Simulation summary

AFQMC on cohesion (with the RPA's size correction) gives CuZn2GaTe4 in I-42m an auxiliary-field QMC cohesive energy E_coh of 2.83 eV per atom and a correlation fraction of the cohesive energy (E_coh^corr/E_coh) of 49 %.